First-principles data

BaSr2O3 in Immm | DFT-PBEsol | unit cell volume (12 atoms): 217.1 Å³
BaZn2Sn2 in P4/nmm | DFT (r2SCAN) | unit cell volume: 255.9 Å³ | number of formula units Z: 2